DFT results

1. orthorhombic HfNbV2C4 (hafnium niobium vanadium carbide) in No. 25: DFT (PBEsol) unit cell volume 81.70 Å³, number of formula units Z 1
2. Al5PBi2Sb2 in R3m: DFT (PBEsol) unit cell volume (hexagonal axes, 30 atoms) 849.7 Å³, volume per atom 28.32 Å³
3. orthorhombic BeSiN2 in Pna21: OFR2 conventional cell volume 134.7 Å³, number of atoms in the cell 16
4. monoclinic MgAl2Se2Te2 in No. 5: DFT-LDA cell volume (14 atoms) 386.9 Å³
5. trigonal GaAsSiTe in No. 156: r2SCAN+rVV10 volume of the unit cell 105.4 Å³, number of formula units Z 1
6. rhombohedral ordered Cd0.6Zn0.4Se0.4Te0.6 in No. 160: r2SCAN meta-GGA volume of the conventional unit cell (hexagonal axes) 898.3 Å³, number of atoms in the cell 30
7. rhombohedral ordered In0.4Ga0.4Al0.2As in No. 160: DFT (PBEsol) cell volume V (hexagonal axes, 30 atoms) 747.9 Å³, volume per atom 24.93 Å³
8. diamond-cubic Ge: DFT (PBE) conventional cell volume 190.9 Å³, number of atoms in the cell 8
9. HfSn3Zr4O2 in Fmmm: MACE-MPA-0 (machine-learned potential) conventional cell volume (Z = 4) 803.1 Å³
10. orthorhombic Ga3Sn5 intermetallic in No. 65: r2SCAN meta-GGA volume of the unit cell 386.6 Å³, number of formula units Z 2
11. TiSi in Fm-3m: DFT (PBEsol) unit cell volume 127.8 Å³, number of atoms in the cell 8
12. hexagonal Ba2NiZnAs2 (barium nickel zinc arsenide) in No. 187: PET-OMat-S (machine-learned potential) volume of the conventional unit cell (6 atoms) 157.3 Å³
13. tetragonal ZnBe2S3 (zinc beryllium sulfide) in No. 139: r2SCAN+rVV10 unit cell volume (Z = 4) 415.4 Å³, volume per atom 17.31 Å³
14. hexagonal TiN (titanium nitride) in No. 194: DFT (PBEsol) unit cell volume (8 atoms) 76.79 Å³, volume per atom 9.598 Å³
15. SiO2 in P-1: r2SCAN meta-GGA cell volume V (48 atoms) 905.3 Å³, volume per atom 18.86 Å³
16. orthorhombic KScHf2O6 (potassium scandium hafnium oxide) in No. 38: r2SCAN meta-GGA volume of the conventional unit cell 272.5 Å³, number of formula units Z 2, volume per atom 13.63 Å³